DFT results

[vdW-DF-cx] Pb4C3Ge (space group I-42m): volume = 22 Å³ per atom
[r²SCAN with HSE06 band edges] La4Bi2O9 (space group P1), oxygen monovacancy, 1a position with (x, y, z) = (0.17, 0.6, 0.58): emission width at 300 K (hole capture at charge +1) = 0.51 eV
[r²SCAN+rVV10] Cs3NpCl6 (space group C2/m): electron density of states mass = 16 m_e, effective density of conduction states at 300 K = 1.7e+21 per cm³, distance to the next conduction band of its spin = 0.11 eV, distance to the conduction bottom of the other spin = 0.66 eV, hole density of states mass = 16 m_e, effective density of valence states at 300 K = 1.6e+21 per cm³
[r²SCAN+rVV10] Sr2ZnAsP (space group Cmc2_1), 300 K: cubic forces at classical thermal displacements percent of harmonic = 18, four phonon percent of heat carrying phonons scattering = 11, tunnelling percent of conductivity = 9
[r²SCAN shifted to the HSE06 gap] AgMgCr2O8 (space group C2/m): refractive index at long wavelengths = 2.29, electronic permittivity = 5.26, birefringence at long wavelengths = 0.207, birefringence at 589 nm = 1.056, onset of direct absorption at 1 per μm = 1.96 eV
[r2SCAN] LaYPd4Si4 (space group P4/mmm): interband ε2 (3 eV) = 8.0, interband ε2 (5 eV) = 7.7
[r2SCAN] RbHg3F9 (space group P6/mmm): states at Fermi level with spin-orbit coupling = 0.31 per eV per atom
[r2SCAN] Cs3La2YO6 (space group C2/m): nearest neighbours (Y–O) = 2.34 Å, nearest neighbours (La–O) = 2.47 Å, nearest neighbours (Cs–O) = 3.08 Å
[r²SCAN+rVV10] C9H14N2O2S (space group P-1): energy above hull = 143 meV/atom, cohesive energy = 4.56 eV/atom, density = 1.44 g/cm³
[r²SCAN+U] Yb2Ti(BO3)2 (space group C2/m): electron density of states mass = 1.2 m_e, effective density of conduction states at 300 K = 3.3e+19 per cm³, distance to the next conduction band of its spin = 0.52 eV, hole density of states mass = 44 m_e, effective density of valence states at 300 K = 7.2e+21 per cm³, distance to the next valence band of its spin = 0.00 eV
[r²SCAN + SOC] Cu4In3AlSe8 (space group P1) (remark: The undoped crystal's own electrons and holes change the coefficient by 10 μV/K or more up to 10¹⁹ per cm³ at 600 K and up to 10²⁰ at 900 K, and the second set's often at heavier doping and lower temperature too. Those values, of which some even have their sign reversed, hang on the gap, and on giving electrons and holes the same relaxation time. r2SCAN usually makes a gap too narrow. HSE06 gives these bands a gap of 1.01 eV): undoped Seebeck coefficient (third, 300 K) = -423 μV/K, undoped Seebeck coefficient (third, 600 K) = -196 μV/K, undoped Seebeck coefficient (third, 900 K) = -136 μV/K
[r²SCAN+rVV10] Ba8AuP5 (space group I-4): mean electron effective mass = 1.30 electron masses